{"compound": "tetragonal Y5AlGe2", "space_group": "#140", "method": "r2SCAN meta-GGA", "zz component of the Al electric-field-gradient tensor in its principal axis system [×10²¹ V/m²]": -0.24, "Al-site field-gradient asymmetry parameter": 0.00, "Al quadrupolar coupling constant C_Q (absolute value) [MHz]": 0.864, "highest nuclear quadrupole resonance frequency of aluminum [MHz]": 0.259, "zz component of the Ge electric-field-gradient tensor in its principal axis system [×10²¹ V/m²]": 4.65, "Ge-site field-gradient asymmetry parameter": 0.75}
{"compound": "bowieite (Rh2S3)", "method": "r2SCAN with spin–orbit coupling", "remark": "The undoped crystal's own electrons and holes change the coefficient by 10 μV/K or more up to 10¹⁹ per cm³ at 600 K and up to 10²⁰ at 900 K, and the second set's often at heavier doping and lower temperature too. Those values hang on the gap, and on giving electrons and holes the same relaxation time. r2SCAN usually makes a gap too narrow", "S_undoped(300 K) with DOS scattering [uV/K]": 568, "S_undoped(600 K) with DOS scattering [uV/K]": 303, "S_undoped(900 K) with DOS scattering [uV/K]": 194}
{"compound": "hexagonal BaPt2In9", "space_group": "#191", "method": "r2SCAN meta-GGA", "Drude plasma energy ħΩ_p [eV]": 3.49, "r.m.s. Fermi speed [×10⁵ m/s]": 5.49, "ρλ [×10⁻¹⁶ Ω m²]": 24.4, "ω_p,min [eV]": 3.42, "maximum plasma energy ħω_p [eV]": 3.63, "figure of merit ρλ along the optimal transport axis [×10⁻¹⁶ Ω m²]": 22.0}
{"compound": "WO3(−101) covered by Fe(110)", "method": "r2SCAN+rVV10", "remark": "this method failed a lab check: a work of adhesion's change between two substrates", "work of separation (WoS) [J m⁻²]": 1.36, "W_ad (capped at 2γ_metal) [J m⁻²]": 1.36, "wetting angle θ [deg]": 121}